| Compound | Symmetry | Case | Functional | Result |
|---|---|---|---|---|
| Sn₃SrCs₄Se₉ | R3, rhombohedral | neutral O in an interstitial position, 34-atom cell, chemical potentials of the pure elements | PBEsol | defect formation energy -0.65 eV |
| In₂NiLa₅ | Pbam, orthorhombic | - | r2SCAN | width of hyperbolic range 0.00 eV; mean interband ε2 from 800 to 2500 nm 41 |
| SnLa₄ | Imma, orthorhombic | - | r2SCAN | permittivity at 633 nm (ε1) -7.9; permittivity at 633 nm (ε2) 23 |
| AlMgIr₂ | P4/mmm, tetragonal | - | HSE03 | calculated band gap 0.00 eV |